First-principles data

| Formula | Space group | System | Theory | Wavenumber of the lowest-lying optical phonon at the Brillouin zone centre (negative if imaginary) [cm^-1] |
|---|---|---|---|---|
| VZrCrRu | P4mm, No. 99 | with the lattice vectors of TaZrCrRu | DFT (PBEsol) | 98.18 |